{"formula": "triclinic C16H12Cl3NO3", "sg": "P-1", "xc": "r²SCAN+rVV10", "hole effective mass at 7° from [11−1] [m_e]": 1.5, "hole effective mass at 7° from [1−1−1] [m_e]": 9.3}
{"formula": "monoclinic NH4N2SO2F5", "sg": "P2_1/m", "xc": "r²SCAN+rVV10", "hole mass along the a-axis [m_e]": 18, "hole mass along the b-axis [m_e]": 46}
{"formula": "triclinic AcNiPuS4", "sg": "P-1", "xc": "r2SCAN", "hole effective mass at 6° from [011] [m_e]": 0.57, "hole effective mass at 20° from [01−1] [m_e]": 0.88}
{"formula": "Rb2BaNp2O7", "sg": "I4/mmm", "xc": "r2SCAN", "basal-plane hole effective mass [m_e]": 1.7}
{"formula": "orthorhombic Se", "sg": "C222_1", "xc": "r²SCAN+rVV10", "c-axis hole effective mass [m_e]": 0.90, "hole mass along the a-axis [m_e]": 0.94, "hole mass along the b-axis [m_e]": 1.2, "measured": "Se (trigonal, P3121): hole mass 1.4 m_e (density-of-states)"}
{"formula": "Cs3PrSm2Se6", "sg": "C2/m", "xc": "r²SCAN+rVV10", "hole mass along the b-axis [m_e]": 0.59, "hole mass along the a-axis [m_e]": 0.59, "hole effective mass perpendicular to the ab plane [m_e]": 3.6}
{"formula": "monoclinic Rb2LaYTe4", "sg": "P2/m", "xc": "r²SCAN+rVV10", "hole mass along the a-axis [m_e]": 0.46, "hole mass along the b-axis [m_e]": 0.52, "hole effective mass perpendicular to the ab plane [m_e]": 2.6}
{"formula": "alpha-Sr2Cu(BO3)2", "xc": "r2SCAN", "hole mass along the b-axis [m_e]": 2.5, "hole effective mass at 21° from the a* axis [m_e]": 2.8, "hole effective mass at 21° from the c axis [m_e]": 5.9}
{"formula": "monoclinic C14H18MgO", "sg": "C2/c", "xc": "r²SCAN+rVV10", "hole effective mass at 3° from the a axis [m_e]": 9.7, "hole mass along the b-axis [m_e]": 19}
{"formula": "rhombohedral Na2BiInBr6", "sg": "R3", "xc": "r²SCAN+rVV10", "basal-plane hole effective mass [m_e]": 1.2, "c-axis hole effective mass [m_e]": 1.3}
{"formula": "tetragonal Zn3BeSe4", "sg": "I-42m", "xc": "r2SCAN", "basal-plane hole effective mass [m_e]": 0.65, "c-axis hole effective mass [m_e]": 0.64}
{"formula": "monoclinic NaLi5Cl6", "sg": "C2/m", "xc": "r2SCAN", "effective hole mass m_h parallel to [101] [m_e]": 1.9, "effective hole mass m_h parallel to [10−1] [m_e]": 2.1, "hole mass along the b-axis [m_e]": 2.3}